Simulation summary

r2SCAN predicts that CaY$_{2}$Au$_{4}$Zn (R$\bar{3}$m, #166) has a width of the hyperbolic region of 0.00 eV and an average interband contribution to Im(ε) in the 800–2500 nm range of 39.

r2SCAN gives Zr$_{6}$Al$_{7}$ (R$\bar{3}$m, #166) a width of the hyperbolic region of 0.00 eV and an average interband contribution to Im(ε) in the 800–2500 nm range of 45.

r2SCAN predicts that Sr2Pt2In3 (C2/m) has a width of the hyperbolic region of 0.00 eV and an average interband contribution to Im(ε) in the 800–2500 nm range of 32.

r2SCAN predicts that Ti$_{2}$MoFe (P4/mmm, #123) has a width of the hyperbolic region of 0.00 eV and an average interband contribution to Im(ε) in the 800–2500 nm range of 55.